PBEsol+DMFT run on WC-type MoC finished: Sommerfeld coefficient = 1.032 mJ/(mol K²); vs lab value: MoC (phase not stated): Sommerfeld coefficient = 4.4 mJ/(mol K²) (nearly stoichiometric, composition closest to 1:1)